First-principles data

hexagonal lanthanum oxide (No. 164), vacancy on the lanthanum sublattice; hybrid DFT (HSE06) (remark: further charges may be stable); transition level above valence band (-1/-3): 1.46 eV; transition level below conduction band (-1/-3): 3.82 eV
cubic Y$_{4}$Mn$_{7}$Ge$_{6}$ (No. 229); DFT (r2SCAN); mean Bader basin volume (Y): 15.3 Å³; mean Bader basin volume (Mn): 15.5 Å³; mean Bader basin volume (Ge): 23.4 Å³
rhombohedral gadolinium oxide (No. 167), at a temperature of 300 K; DFT (r2SCAN); lattice thermal conductivity within one 100 nm grain (a): 5.7 W/(m K); lattice thermal conductivity within one 100 nm grain (b): 5.7 W/(m K); lattice thermal conductivity within one 100 nm grain (c): 4.6 W/(m K)
rhombohedral Cs$_{4}$Ce$_{3}$PuSe$_{8}$ (No. 166); r2SCAN+rVV10; distance to the next valence band of its spin: 0.00 eV; distance to the valence top of the other spin: 0.03 eV